DFT results

monoclinic Sc₂NbSiO₇ in #8
functional: HSE06
volume of the conventional unit cell: 279.2 Å³
number of formula units Z: 2

hexagonal YAl₃C₃ in #194
functional: r2SCAN+rVV10
volume of the conventional unit cell (Z = 2): 174.3 Å³
volume per atom: 12.45 Å³

scheelite LiYF₄
functional: r2SCAN
volume of the conventional unit cell: 285.4 Å³
number of atoms in the cell: 24

hexagonal SiSn in #186
functional: GFN1-xTB (tight binding)
volume of the conventional unit cell: 110.0 Å³
number of formula units Z: 2

rhombohedral LiZnTiRuO₆ in #146
functional: r2SCAN+U
volume of the conventional unit cell (hexagonal axes): 302.4 Å³
number of atoms in the cell: 30

tetragonal RhIr₂ in #139
functional: PET-OMat-S (machine-learned potential)
volume of the conventional unit cell: 86.10 Å³
number of atoms in the cell: 6

monoclinic CdCo₃O₄ in #6
functional: PBEsol
remark: not the ground state
volume of the conventional unit cell (8 atoms): 95.57 Å³

MgYPtGe2 in I-4m2
functional: PBEsol
volume of the conventional unit cell (Z = 2): 183.3 Å³
volume per atom: 18.33 Å³

ZrTiSnS6 in P3m1
functional: HSE06+D3(BJ)
volume of the conventional unit cell (9 atoms): 183.4 Å³

Rb2Sn2SbAs in P3m1
functional: r2SCAN+rVV10
volume of the conventional unit cell: 213.5 Å³
number of atoms in the cell: 6

monoclinic YNb₂O₆ in #12
functional: SevenNet-0 (machine-learned potential)
volume of the conventional unit cell: 252.1 Å³
number of formula units Z: 2

hexagonal ZrTaB₄ in #191
functional: r2SCAN
volume of the conventional unit cell: 57.90 Å³
number of atoms in the cell: 6
volume per atom: 9.650 Å³

Nb3RuCN2 in I4mm
functional: r2SCAN
volume of the conventional unit cell: 164.9 Å³
number of atoms in the cell: 14
volume per atom: 11.78 Å³

tetragonal Mg₂HgCdSe₄ in #121
functional: r2SCAN
volume of the conventional unit cell: 442.9 Å³
number of atoms in the cell: 16

triclinic In₆Te₃Se₂S in #1
functional: rVV10
volume of the conventional unit cell (12 atoms): 367.8 Å³
volume per atom: 30.65 Å³

orthorhombic CaBi₂ in #63
functional: MACE-MPA-0 (machine-learned potential)
volume of the conventional unit cell: 383.4 Å³
number of formula units Z: 4

tetragonal LiYBi₂ in #129
functional: r2SCAN
volume of the conventional unit cell (8 atoms): 211.3 Å³

Hf4InAl in P-6m2
functional: SOGGA11
volume of the conventional unit cell: 130.7 Å³
number of formula units Z: 1

C19H13ClN2O2 in P-1
functional: r2SCAN+rVV10
volume of the conventional unit cell (Z = 2): 760.7 Å³
volume per atom: 10.28 Å³

TaZrS3Te in P3m1
functional: r2SCAN+D3(BJ)
volume of the conventional unit cell: 136.4 Å³
number of formula units Z: 1

monoclinic Nb₄AsP₃ in #5
functional: MACE-MPA-0 (machine-learned potential)
volume of the conventional unit cell: 256.2 Å³
number of formula units Z: 2

tetragonal Ca₂AgZn₃Sn₄ in #115
functional: r2SCAN
volume of the conventional unit cell (10 atoms): 235.7 Å³
volume per atom: 23.57 Å³

La2YFeRu2Si6 in C2
functional: SG4
volume of the conventional unit cell: 429.3 Å³
number of formula units Z: 2
volume per atom: 17.89 Å³

cubic Rb₂Te
functional: HSEsol
volume of the conventional unit cell (Z = 4): 599.3 Å³

orthorhombic AcTeBr in #62
functional: r2SCAN+D4
volume of the conventional unit cell: 393.0 Å³
number of atoms in the cell: 12

NaBiSn2O6 in P4/mmm
functional: SevenNet-0+D3(BJ) (machine-learned potential)
volume of the conventional unit cell (Z = 1): 133.1 Å³
volume per atom: 13.31 Å³

monoclinic DyBiBr₆ in #5
functional: rev-vdW-DF2
volume of the conventional unit cell (16 atoms): 560.2 Å³

trigonal LuTeVO₆ in #163
functional: PBE+U
volume of the conventional unit cell (Z = 2): 226.4 Å³

trigonal BaYPd₂P₂ in #164
functional: LDA
volume of the conventional unit cell (6 atoms): 122.2 Å³

D022 TiAl₃
functional: PET-OMat-S (machine-learned potential)
volume of the conventional unit cell: 126.7 Å³
number of formula units Z: 2

LaIn3 in P63/mmc
functional: r2SCAN
volume of the conventional unit cell (Z = 4): 431.7 Å³

trigonal HgZn₃SSe₃ in #156
functional: HSE06
volume of the conventional unit cell (8 atoms): 190.5 Å³
volume per atom: 23.81 Å³